First-principles data

According to r2SCAN, KSr3(CO3)4 in #155 has a plasma frequency of 0.61 eV, a rms Fermi velocity of 0.56 ×10⁵ m/s, a resistivity times mean free path of 76.3 ×10⁻¹⁶ Ω m², a lowest plasma frequency of 0.47 eV, a highest plasma frequency of 0.68 eV and a resistivity times mean free path along best axis of 65.6 ×10⁻¹⁶ Ω m².

At the r2SCAN level, DyAg2In in Fm-3m shows a plasma frequency of 5.01 eV, a rms Fermi velocity of 7.69 ×10⁵ m/s and a resistivity times mean free path of 16.0 ×10⁻¹⁶ Ω m².

At the r2SCAN level, YZrB4 in #71 shows a plasma frequency of 4.92 eV, a rms Fermi velocity of 7.11 ×10⁵ m/s, a resistivity times mean free path of 14.9 ×10⁻¹⁶ Ω m², a lowest plasma frequency of 4.77 eV, a highest plasma frequency of 5.03 eV and a resistivity times mean free path along best axis of 14.2 ×10⁻¹⁶ Ω m².

According to r2SCAN, Ca6Tl5Sn in #65 has a plasma frequency of 5.26 eV, a rms Fermi velocity of 8.20 ×10⁵ m/s, a resistivity times mean free path of 15.3 ×10⁻¹⁶ Ω m², a lowest plasma frequency of 4.33 eV, a highest plasma frequency of 5.72 eV and a resistivity times mean free path along best axis of 13.0 ×10⁻¹⁶ Ω m².

At the r2SCAN level, Zr5CP3 in P63/mcm shows a plasma frequency of 2.48 eV, a rms Fermi velocity of 2.58 ×10⁵ m/s, a resistivity times mean free path of 24.0 ×10⁻¹⁶ Ω m², a lowest plasma frequency of 2.09 eV, a highest plasma frequency of 3.11 eV and a resistivity times mean free path along best axis of 16.4 ×10⁻¹⁶ Ω m².

At the r2SCAN level, NaPtPb2 in #63 shows a plasma frequency of 4.33 eV, a rms Fermi velocity of 7.29 ×10⁵ m/s, a resistivity times mean free path of 20.3 ×10⁻¹⁶ Ω m², a lowest plasma frequency of 4.09 eV, a highest plasma frequency of 4.73 eV and a resistivity times mean free path along best axis of 16.7 ×10⁻¹⁶ Ω m².

According to r2SCAN, AgPdMoO5 in #15 has a plasma frequency of 1.54 eV, a rms Fermi velocity of 2.27 ×10⁵ m/s, a resistivity times mean free path of 51.9 ×10⁻¹⁶ Ω m², a lowest plasma frequency of 0.30 eV, a highest plasma frequency of 2.60 eV and a resistivity times mean free path along best axis of 18.7 ×10⁻¹⁶ Ω m².

According to r2SCAN, EuGaSn in P63/mmc has a plasma frequency of 1.31 eV, a rms Fermi velocity of 2.85 ×10⁵ m/s, a resistivity times mean free path of 86.8 ×10⁻¹⁶ Ω m², a lowest plasma frequency of 1.24 eV, a highest plasma frequency of 1.35 eV and a resistivity times mean free path along best axis of 82.7 ×10⁻¹⁶ Ω m².

According to r2SCAN, Ca2Ag2Ge in #12 has a plasma frequency of 3.31 eV, a rms Fermi velocity of 3.87 ×10⁵ m/s, a resistivity times mean free path of 19.7 ×10⁻¹⁶ Ω m², a lowest plasma frequency of 2.24 eV, a highest plasma frequency of 3.90 eV and a resistivity times mean free path along best axis of 14.0 ×10⁻¹⁶ Ω m².

According to r2SCAN, ScZr2N3 in P-3m1 has a plasma frequency of 6.39 eV, a rms Fermi velocity of 8.33 ×10⁵ m/s, a resistivity times mean free path of 10.4 ×10⁻¹⁶ Ω m², a lowest plasma frequency of 5.34 eV, a highest plasma frequency of 6.86 eV and a resistivity times mean free path along best axis of 9.15 ×10⁻¹⁶ Ω m².

According to r2SCAN, MnFe5Pt6 in Cmmm has a plasma frequency of 3.82 eV, a rms Fermi velocity of 4.01 ×10⁵ m/s, a resistivity times mean free path of 14.8 ×10⁻¹⁶ Ω m², a lowest plasma frequency of 3.71 eV, a highest plasma frequency of 4.03 eV and a resistivity times mean free path along best axis of 14.2 ×10⁻¹⁶ Ω m².

According to r2SCAN, V12RhPt3 in #47 has a plasma frequency of 2.61 eV, a rms Fermi velocity of 1.81 ×10⁵ m/s, a resistivity times mean free path of 14.9 ×10⁻¹⁶ Ω m², a lowest plasma frequency of 2.27 eV, a highest plasma frequency of 2.86 eV and a resistivity times mean free path along best axis of 12.6 ×10⁻¹⁶ Ω m².

At the r2SCAN level, ZrCrFe in #12 shows a plasma frequency of 3.38 eV, a rms Fermi velocity of 3.13 ×10⁵ m/s, a resistivity times mean free path of 14.6 ×10⁻¹⁶ Ω m², a lowest plasma frequency of 3.01 eV, a highest plasma frequency of 3.64 eV and a resistivity times mean free path along best axis of 13.0 ×10⁻¹⁶ Ω m².

According to r2SCAN, RuAl2 in #139 has a plasma frequency of 0.59 eV, a rms Fermi velocity of 2.42 ×10⁵ m/s, a resistivity times mean free path of 400 ×10⁻¹⁶ Ω m², a lowest plasma frequency of 0.53 eV, a highest plasma frequency of 0.70 eV and a resistivity times mean free path along best axis of 323 ×10⁻¹⁶ Ω m².

At the r2SCAN level, La2Zn3 in #43 shows a plasma frequency of 2.39 eV, a rms Fermi velocity of 2.30 ×10⁵ m/s, a resistivity times mean free path of 20.9 ×10⁻¹⁶ Ω m², a lowest plasma frequency of 2.13 eV, a highest plasma frequency of 2.65 eV and a resistivity times mean free path along best axis of 17.4 ×10⁻¹⁶ Ω m².

According to r2SCAN, BaMgPt2Zn in I-4m2 has a plasma frequency of 3.93 eV, a rms Fermi velocity of 6.18 ×10⁵ m/s, a resistivity times mean free path of 21.3 ×10⁻¹⁶ Ω m², a lowest plasma frequency of 3.90 eV, a highest plasma frequency of 3.98 eV and a resistivity times mean free path along best axis of 20.2 ×10⁻¹⁶ Ω m².